Computed values

compound, symmetry, case, functional, result, measured
CuBe, "Pm-3m, #221", "wavelength: 800, thickness: 10", "PBE, from the optical spectrum", intraband plasma frequency 9.38 eV, -
Tl2CdSiTe4, "I-42m, #121", -, derived from perturbation theory for the dielectric response (r²SCAN), refractive index for light polarised along the slowest principal axis 3.30; average transverse effective charge of thallium 2.47 e, -
Zr3Ru, P4/mmm, -, PBEsol with the coupling to phonons, Sommerfeld constant γ 12.30 mJ/(mol K²), -
rhombohedral BaTiO3, "R3m, #160", -, HSE06, calculated band gap Eg 3.98 eV, BaTiO3 (P4mm): band gap 3.3 eV (n-type)